Calculated properties

TaAs (tantalum arsenide) [#109] by DFT-r2SCAN => density 12.23 g/cm³, states at Fermi level 0.04 per eV per atom
CsK2Ag3As2 [#166] by DFT-HSE06 => calculated least direct gap 1.55 eV
In2AlAsSb2 [#119] by PET-OMat-S (machine-learned potential) => formation energy -0.15 eV/atom
rhombohedral indium oxide by DFT-r2SCAN => share of the lattice thermal conductivity that is tunnelling between modes at 300 K by the Boltzmann equation in r2SCAN 2 %, ratio of the best direction's lattice thermal conductivity to the worst's at 300 K by the Boltzmann equation in r2SCAN 1.00, lattice thermal conductivity in its worst direction at 300 K by the Boltzmann equation in r2SCAN 15.95 W/(m K), mean width of the phonons, as a share of their frequency, in r2SCAN at 300 K 1.8 %, lattice thermal conductivity in its best direction at 300 K by the Boltzmann equation in r2SCAN 15.97 W/(m K), free path beyond which half of the heat is carried at 300 K by the Boltzmann equation in r2SCAN 112.7 nm
NaBiNi2O6 [#149] by r²SCAN+U => largest atomic moment 1.65 μB, magnetisation 0.00 T, lead of parallel spins over the best other order -1 meV per magnetic atom
NaSrSb [#189] by DFT-PBE => magnetic moment 0.00 μB/atom
CoPtO4 [#31], double counting: fixed, kelvin: 600 by PBEsol+DMFT at 600 K with a fixed double counting, paramagnetic => paramagnet's gap by DMFT 0.0 eV, mass enhancement by DMFT 1.6, electronic heat capacity coefficient γ by DMFT, per formula unit 20.9 mJ/(mol K²), paramagnet's largest lasting local moment along one axis by DMFT 0.5 μB, largest instantaneous local moment along one axis by DMFT 1.43 μB
Re8RuAl2Si3 [#99] by DFT-r2SCAN => formation energy -0.34 eV/atom
Ta2MoN3 [#187] by PET-OMAD-S (machine-learned potential) => bulk modulus 326 GPa
Na2AuBi [#194] by r²SCAN+rVV10 => density 7.22 g/cm³, energy above competing phases 43 meV/atom, cohesive energy 2.53 eV/atom, states at Fermi level 0.05 per eV per atom
KF [Fm-3m] by DFT-PBE => shear modulus (Hill average) 16.95 GPa, Young's modulus (Hill average) 42.79 GPa, elastic constant C11 61.51 GPa, elastic constant C12 14.25 GPa, elastic constant C44 13.54 GPa, highest zone-centre vibration of the computed cell 195.5 cm⁻¹ [lab value: shear modulus 16.88 GPa (rock salt, 298 K, Hill average of single-crystal constants, ultrasonic pulse), Young's modulus 41 GPa, C11 65.6 GPa (NaCl type, single crystal, 298 K), C12 14.6 GPa (NaCl structure, single crystal, 298 K, adiabatic, ultrasonic), C44 12.5 GPa (cubic, single crystal, 298 K)]
BaThN2 [#194] by DFT-HSE06 => calculated band gap 1.24 eV
RaSr3 [#221] by DFT-r2SCAN => logarithmic mean energy of the phonons that couple in r2SCAN 4.6 meV, product of λ and the phonons' mean square energy in r2SCAN 5 meV²
wurtzite boron phosphide, ε_biax = +1.6% in the (11-20) plane by DFT-PBE => electron effective mass 0.35 m_e [lab value: unstrained BP (zincblende, F-43m): electron mass 0.67 m_e (300 K)]
LaNiIr4 [#46] by DFT-r2SCAN => shear modulus 86 GPa, Young's modulus 229 GPa
La2CuTcO6 [#14] by DFT-r2SCAN => formation energy -2.57 eV/atom
zinc-blende indium phosphide [#216], ε_[110] = -2.4%, uniaxial by TPSS => hole mass (harmonic mean over directions) 0.118 m_e [lab value: unstrained InP (sphalerite, F-43m): hole mass 0.4 m_e]
cubic aluminum phosphide, ε_biax = -0.5% in the (001) plane by DFT-PBEsol => lowest optical phonon at the zone centre (negative if imaginary) 436.9 cm⁻¹, mean lattice thermal conductivity at 300 K 86.54 W/(m K), lattice thermal conductivity across the c axis at 300 K 86.83 W/(m K), lattice thermal conductivity along the c axis at 300 K 85.97 W/(m K), mean lattice thermal conductivity at 300 K with a single isotope of each element 86.54 W/(m K) [lab value: unstrained AlP (F-43m): thermal conductivity 0.9 W/(cm K) (300 K); unstrained AlP (zincblende, F-43m): thermal conductivity 90 W/(m K) (298 K), thermal conductivity 0.9 W/(cm K)]
L12 Pd3Ti by DFT-PBE => mean Fermi velocity 2.371 10⁵ m/s
EuScReH6 [#216] by DFT-r2SCAN => bulk modulus 79 GPa
SrAlSiH [#156] by DFT-HSE06 => calculated least direct gap 1.73 eV
Pd6As [P4/mmm] by DFT-r2SCAN => formation energy -0.23 eV/atom
Ni3CoO4 [#221], transition: Néel by r²SCAN+U fit to orders, mean field => mean-field Néel temperature by the fit to orders 441 K
CuRu3 [P4/mmm] by SevenNet-l3i5 (machine-learned potential) => lowest optical phonon at the zone centre (negative if imaginary) 105.5 cm⁻¹
zircon-type lutetium phosphate [#141] by DFT-HSE06 => calculated least direct gap 7.99 eV, density 6.46 g/cm³, energy above competing phases -171 meV/atom [lab value: band gap 8.3 eV, density 6.5 g/cm³ (single crystal, Ce-activated)]
W3ReSiAs5 [#8] by DFT-r2SCAN => formation energy -0.13 eV/atom
CsRbYF5 [#20] by DFT-r2SCAN => volume 19.9 Å³/atom
BAlN2 [R-3m] by DFT-PBEsol => density 4.029 g/cm³, mean distance to the nearest neighbour 1.861 Å, lattice constant a 2.676 Å, lattice constant c 13.12 Å, mean distance from the B site to its 6 nearest neighbours 1.826 Å
Ta2NbCN2 [P-6m2] by DFT-r2SCAN => resistivity at 300 K 23.7 μΩ cm
Ta2AgAl5 [#123] by PET-OMAD-S (machine-learned potential) => shear modulus (Hill average) 73.04 GPa, Young's modulus (Hill average) 185.5 GPa, elastic constant C11 209.1 GPa, elastic constant C12 131.3 GPa, elastic constant C13 80.01 GPa, elastic constant C33 213.2 GPa
diamond cubic silicon [#227] by GW (G0W0@LDA) => calculated smallest direct gap 3.183 eV [lab value: smallest direct gap 3.4 eV (300 K)]
TiTa2Be2 [#127], spin-unpolarized by DFT-r2SCAN => formation energy -0.12 eV/atom